Simulation summary

Sr3SeS2 in P-3m1; r²SCAN+rVV10; F_vib(50 K): 27 meV/atom; F_vib(100 K): 23 meV/atom; F_vib(200 K): 2 meV/atom; F_vib(298 K): -30 meV/atom; F_vib(600 K): -171 meV/atom; F_vib(1000 K): -418 meV/atom
KNdW2O8 in C2/m; DFT-r2SCAN; F_vib(50 K): 67 meV/atom; F_vib(100 K): 65 meV/atom; F_vib(200 K): 54 meV/atom; F_vib(298 K): 36 meV/atom; F_vib(600 K): -57 meV/atom; F_vib(1000 K): -234 meV/atom
NaClO4·2H2O in P-1; r²SCAN+rVV10; F_vib(50 K): 157 meV/atom; F_vib(100 K): 155 meV/atom; F_vib(200 K): 144 meV/atom; F_vib(298 K): 128 meV/atom; F_vib(600 K): 51 meV/atom; F_vib(1000 K): -98 meV/atom